First-principles data

Formula	Space group	Method	Result
Y4ZrSi	C2/m	r2SCAN	site magnetic moment (max.) 0.47 μ_B; saturation magnetic polarisation Js 0.00 T; absolute value of the spin polarization at EF 1 %
Cr2SnSe5	Fddd	r2SCAN+rVV10	site magnetic moment (max.) 2.95 μ_B; saturation magnetic polarisation Js 0.00 T; E(lowest non-FM order) − E(FM) -6.6 meV per magnetic atom